## K2Pa2NpSe6 (space group C2/m)
r²SCAN+rVV10 results
energy of formation: -1.65 eV per atom

## TaNi2Zn (space group Fm-3m)
r²SCAN results
mean Bader charge (Ta): 1.26 e
mean Bader charge (Ni): -0.66 e
mean Bader charge (Zn): 0.07 e

## Ni5Ge (space group Cmmm)
r²SCAN results
net moment: 0.35 μB per atom

## Y5AlSe4 (space group I4/m)
r²SCAN results
volume: 24.8 Å³ per atom

## MnRbBrCl2 (space group R-3m)
r²SCAN+U+rVV10 results
distance to the next valence band of its spin: 0.00 eV

## (100) In5RhLa surface (space group P4/mmm), terminated by a half layer of In, with LaRhIn2 beneath
r²SCAN results
work function: 3.94 eV

## Ag2CO3 (space group P21/m)
HSE06 with spin–orbit coupling results
undoped conductivity over relaxation time (best conducting, 900 K): 0.00014 ×10¹⁸ per Ω m s
undoped conductivity over relaxation time (second, 900 K): 8.8e-05 ×10¹⁸ per Ω m s

## Al3Y5 (space group I4/mcm)
r²SCAN results
electrons per atom (filled shells, Y 4d): 1.9
band centre from the Fermi level (filled shells, Y 4d): -1.38 eV
electrons per atom (filled shells, Al 3p): 2.6
band centre from the Fermi level (filled shells, Al 3p): -1.52 eV

## RaLi2SiSe4 (space group I-42m)
sX-LDA results
computed band gap: 2.46 eV

## CuCdCa2O4 (space group Cmmm)
mBEEF results
remark: doubtful: it includes the strain energy of another functional's geometry
energy of mixing from CaCuO2 and CaCdO2 in the P4/mmm structure: -5.767 meV/atom

## Ba2YMn3O7 (space group Pmmm)
r²SCAN+U results
nearest neighbours (Mn–O): 1.94 Å
nearest neighbours (Y–O): 2.41 Å
nearest neighbours (Ba–O): 2.80 Å

## In4Sc2O9 (space group P-3c1)
r²SCAN results
volume: 12.4 Å³ per atom

## Pt3Hf2S7Se3 (space group Cm), sheet, 2 layers
PET-OMat-S+D3(BJ) (machine-learned potential) results
cleavage energy: 0.44 J/m²

## Pd(110) (Fm-3m) on GeSe(001) (Pnma), coincidence cell 3
r²SCAN+rVV10 results
shortest distance across: 2.40 Å
interface dipole: 0.646 eV

## AlBa2GeP (space group P2_1/m), at 300 K
r²SCAN+rVV10 results
median speed (heat carriers along the worst direction): 1.2 km/s
median lifetime (heat carriers along the worst direction): 20 ps

## AlZn3Ba2Ge4 (space group P-4m2)
r²SCAN results
colour CIELAB (L*): 76
colour CIELAB (a*): 1
colour CIELAB (b*): -4
colour CIELAB (C*): 4

## AlInP2(001) (P-4m2) [zincblende (100)] on Bi2O2S(110) (Pnnm)
r²SCAN+rVV10 with HSE06 band edges results
valence offset (film less substrate): 0.477 eV
conduction offset (film less substrate): 1.33 eV

## FeRhCu2 (space group I-4m2), (100) surface, 3.7 Å film
HSEsol results
work function: 4.60 eV

## MgRh3CaSr (space group R3m)
rev-vdW-DF2 results
remark: doubtful: it includes the strain energy of another functional's geometry
energy of mixing from Ca2Rh3Mg and Sr2Rh3Mg in the R-3m structure: 8.666 meV/atom

## SrCa3 (space group C2/m)
r²SCAN results
nearest neighbours (Ca–Ca): 3.97 Å
nearest neighbours (Sr–Ca): 4.01 Å

## C30H24Cl2CuN4O2 (space group P-1)
HSE06 results
sizes of the largest moments within atomic spheres (Cu): 0.67 μB

## antiperovskite Sr3NBi, N-site As, 1 in 7
SCAN+rVV10 results
remark: doubtful: it includes the strain energy of another functional's geometry
substitution energy: 0.63 eV

## ZnSe(001) contacted by Hf5Ge3
r²SCAN results
interface energy: 0.29 J/m²

## Al5Ti4Rh (space group P4/mmm)
BEEF-vdW results
energy of formation: -0.53 eV per atom